When a SiC (110) [F-43m]/Cu3VS4 (110) stack is calculated with r2SCAN+rVV10, the interface separation energy is 1.35 J/m^2, the shortest distance across the interface is 1.97 angstrom and the interfacial dipole shift is 0.87 eV.